Formula, Symmetry, Case, Functional, Remark, Result
Rb2Bi2USe6, C2/m, -, r2SCAN+rVV10, -, average volume per atom 34 A^3/atom
Ca3Zr2O7, Cmcm, electrons, r2SCAN with spin–orbit coupling, -, maximum PF/τ at room temperature 5.6 ×10¹⁰ W/(m K² s); maximum PF/τ at 600 K 15 ×10¹⁰ W/(m K² s); maximum PF/τ at 900 K 26 ×10¹⁰ W/(m K² s)
Ce1 F6 Ni1 Rb1, #163, -, hybrid DFT (HSE06), -, largest sphere-integrated Ni moment magnitude 1.76 μ_B; largest sphere-integrated Ce moment magnitude 0.94 μ_B
Cu2 Ir1 Ti1, #225, -, PET-OMat-S (machine-learned potential), -, average volume per atom 14 A^3/atom
Ga2Se3, I41md, -, r2SCAN+rVV10, -, √⟨u²⟩ per Cartesian component for Ga at 0 K 0.046 Å; √⟨u²⟩ per Cartesian component for Se at 0 K 0.048 Å
S1 Sr3 Te2, #139, 300 K, r2SCAN+rVV10, -, "phonon thermal conductivity in the a direction inside one 100 nm grain 2.8 W/m-K; single-grain lattice thermal conductivity κl (b axis, 100 nm grain) 2.8 W/m-K; lattice contribution to the thermal conductivity along c within one grain of size 100 nm 1.5 W/m-K"
Ni2CoSn, F-43m, -, RPA@PBEsol, doubtful: it includes the strain energy of another functional's geometry, formation energy from the elements 0.0 eV atom⁻¹
Al2 B2 Ca1 O7, #167, -, DFT (r2SCAN), -, "Pugh ratio (K/G) 2.77; longitudinal wave speed cL 8.22 km s⁻¹; vt 4.06 km s⁻¹; average sound velocity 4.55 km s⁻¹; Debye temp. 576 K; κph,min 1.6 W/m-K"
monoclinic HfO2, #14, hydrogen–hydrogen complex (H_i–H_i), hybrid DFT (HSE06), -, (2+/0) CTL above the VBM 3.46 eV; (2+/0) CTL below the CBM 2.23 eV; (0/2−) CTL above the VBM 4.62 eV; (0/2−) CTL below the CBM 1.07 eV
Al3 Ru2, #139, "substitutional lithium on the aluminum site (next to 6 Al and 8 Ru), 1-in-15 replacement", PET-OMat-S (machine-learned potential), -, substitutional energy 2.2 eV
La4 O7 Pt1, #12, -, DFT (r2SCAN), -, formation energy from the elements -3.2 eV atom⁻¹
Cs1 Pr1 S2, #166, cesium self-interstitial, r2SCAN+rVV10 with HSE06 band edges, 4f levels left out, (+/0) CTL above the VBM 2.96 eV; (+/0) CTL below the CBM 0.04 eV